Zn$_9$Hf$_2$Sc, (100)-oriented slab, ≈8-Å-thick layer with the outermost Zn substituted by Hg, indices in the ordered crystal's lattice basis
functional: vdW-DF3-opt1
workfunction: 4.49 eV

Ni$_4$ScSi(130) surface in Cmmm, spin-restricted
functional: r²SCAN
workfunction: 4.51 eV

VTe$_5$ in Cmcm, nanosheet, 1L
functional: HSE06+D3(BJ)
remark: doubtful: the k-mesh, or the interpolation on it, may be too coarse
workfunction: 4.37 eV

Ru$_2$MoNb$_3$, (010)-oriented slab, ~13 Å thick ({110} of the parent cubic lattice), outermost Ru replaced by Ni
functional: GGA-PBEsol
workfunction: 4.05 eV